Simulation summary

According to BLYP, skutterudite RhAs<sub>3</sub> has a lattice constant a of 8.740 Å. As measured, RhAs3 (Im-3) has a = 8.451 Å (skutterudite, 298 K).
At the r²SCAN+rVV10 level, Fm-3m ThGe(100) on Fm-3m MgS(100) (remark: this method failed a lab check: work of separation) shows a work of separation of 0.61 J/m².
At the HSE level, a (011) slab of monazite-type LaAsO<sub>4</sub> [P2<sub>1</sub>/c, monoclinic] (O termination above O and LaAs, from the bulk band edges) shows a surface electron affinity of 2.11 eV.
According to r²SCAN+rVV10, ThSnTe<sub>3</sub> [P2<sub>1</sub>/m, monoclinic] has a volume of 33.8 Å³ per atom.
According to optPBE-vdW, Bi<sub>2</sub>Se<sub>3</sub> [P2<sub>1</sub>/m, monoclinic] has an onset of strong absorption (10 per μm) of 1.541 eV, a reflectance at 589 nm of 53.14 %, a refractive index at 589 nm of 5.714, an extinction coefficient at 589 nm of 1.924, a refractive index at 193 nm of 0.881 and an extinction coefficient at 193 nm of 1.242.
At the r²SCAN level, GaSbO3 [Pcca] shows a mean electron mass of 0.39 electron masses.
According to r²SCAN, Rb<sub>2</sub>Li<sub>2</sub>PdO<sub>4</sub> [C2/m, monoclinic] has a field gradient Vzz (Rb) of -8.42 ×10²¹ V/m², a field gradient's asymmetry (Rb) of 0.16, a quadrupole coupling size (Rb) of 27.2 MHz, a highest NQR line (Rb) of 13.7 MHz, a field gradient Vzz (Li) of -0.27 ×10²¹ V/m² and a field gradient's asymmetry (Li) of 0.17.
According to r²SCAN, a (20-21) slab of Ti<sub>2</sub>SiC [P6<sub>3</sub>/mmc, hexagonal] has a surface energy of 2.12 J/m².
According to MS0, Ti<sub>4</sub>Ru [R-3m, rhombohedral] has an energy of formation of -0.35 eV per atom.
According to HISS, TaNi<sub>2</sub>Si<sub>3</sub> [P-4m2, tetragonal] has a density of states within about 0.2 eV of the Fermi level of 0.276 states/eV per atom.
At the r²SCAN+U level, NaTiF<sub>4</sub> [Pbcn, orthorhombic] (at 300 K) shows a median free path (heat carriers) of 6.7 nm, a median speed (heat carriers) of 2.7 km/s and a median lifetime (heat carriers) of 2.9 ps.
According to SevenNet-0 (machine-learned potential), IrCu<sub>2</sub>Te<sub>6</sub> [P-31m, trigonal] has an energy of formation of -0.15 eV per atom.